First-principles data

VCo (space group P4/nmm) / AM05 (remark: another spin order may be lower) / total spin moment: 0.81 μB/formula unit
Th$_2$Pt$_2$PbSn (space group P-4m2) / r2SCAN+rVV10 / magnetic moment: 0.00 μB per formula unit
CaFe$_2$As$_2$ (space group I4/mmm) / r2SCAN / net moment per formula unit: 0.00 μB
Na$_3$TlSnSe$_4$ (space group P-43m) / r2SCAN / net moment per formula unit: 0.00 μB
NdAlGe$_2$ (space group P-3m1) / PBEsol (remark: another spin order may be lower) / total spin moment per formula unit: 3.52 μB
Ga2SbP (space group P-4m2) / HSE06 / magnetic moment: 0.00 μB/formula unit
MnF (space group Pnma) / PBE / total magnetic moment: 0.00 μB per formula unit
Na$_5$LiSi$_2$O$_7$ (space group P-1) / r2SCAN / net moment per formula unit: 0.00 μB
Li$_2$Ir$_2$B (space group P4/mbm) / r2SCAN / total spin moment: 0.00 μB per formula unit
Zr2(CN2)N2 (space group Immm) / r2SCAN / total magnetic moment: 0.00 μB per formula unit
BaSc2Se4 (space group Pnma) / r2SCAN+rVV10 / total spin moment: 0.00 μB per formula unit
KBr (space group P4$_2$/mmc) / r2SCAN / total magnetic moment: 0.00 μB/formula unit
SrMg$_2$(PO$_4$)$_2$ (space group P2$_1$/c) / HSE06 / net moment per formula unit: 0.00 μB
AgMg$_2$GaSe$_4$ (space group Pmn2$_1$) / HSE06+D3 / magnetic moment: 0.00 μB per formula unit
Pb$_3$Mg$_3$(TeO$_6$)(PO$_4$)$_2$ (space group P321) / r2SCANh / magnetic moment: 0.00 μB per formula unit
NiCo2S4 (space group Fd-3m) / r2SCAN+rVV10 / net magnetic moment: 0.00 μB per formula unit